Computed values

According to r²SCAN, Ti3Pt4Si4 in #71 has a mean atoms-in-molecules (AIM) charge on Ti of 1.44 e, a mean atoms-in-molecules (AIM) charge on Pt of -1.66 e and a mean atoms-in-molecules (AIM) charge on Si of 0.58 e.